Q: What does GGA-PBEsol give for strontium nickel palladium sulfide (Sr2NiPdS4) (C2/m, #12)?
A: The volume of the unit cell is 347.7 Å³ and the number of formula units Z is 2.

Q: What does r2SCAN+U+rVV10 give for manganese chloride (MnCl2) (I-42d, #122)?
A: The unit cell volume is 314.5 Å³ and the number of formula units Z is 4.

Task: estimate the GGA-PBE result for AcIr3In2 (P6/mmm).
Answer: unit cell volume (6 atoms) 126.0 Å³

Q: What does PET-OMat-S (machine-learned potential) give for the Nb-Ta compound NbTa (Pm-3m, #221)?
A: The unit cell volume is 36.53 Å³ and the number of formula units Z is 1.

Task: estimate the r2SCAN meta-GGA result for the Mn-Fe-Ga compound Mn4FeGa (Cm, #8).
Answer: conventional cell volume (Z = 2) 161.8 Å³ and volume per atom 13.48 Å³

Task: estimate the DFT-LDA result for magnesium zinc oxide (MgZn2O3) (Fmmm, #69).
Answer: volume of the conventional unit cell 221.4 Å³, number of atoms in the cell 24 and volume per atom 9.225 Å³

Q: What does GGA-PBE give for thallium nickel selenide (TlNi2Se3) (P-3m1, #164)?
A: The unit-cell volume is 266.0 Å³ and the number of atoms in the cell is 12.

Task: estimate the r2SCAN+rVV10 result for potassium vanadium selenide (KV6Se8) (P1, #1).
Answer: unit cell volume (15 atoms) 301.6 Å³

Q: What does MACE-MPA-0+D3(BJ) (machine-learned potential) give for H1 Ta1 Te2 (R3m, #160)?
A: The unit-cell volume (hexagonal axes) is 234.1 Å³ and the number of atoms in the cell is 12.

Q: What does GGA-PBEsol give for potassium rhodium phosphide (KRh2P2) (I4/mmm, #139)?
A: The unit cell volume (Z = 2) is 194.2 Å³ and the volume per atom is 19.42 Å³.

Q: What does rev-vdW-DF2 give for Fe1 S2 Ta1 Te2 (P-6m2, #187)?
A: The unit cell volume (Z = 1) is 125.1 Å³.

Task: estimate the r2SCAN meta-GGA result for zirconium platinum aluminum germanide (Zr3PtAl3Ge2) (P-62m, #189).
Answer: unit cell volume (Z = 1) 158.3 Å³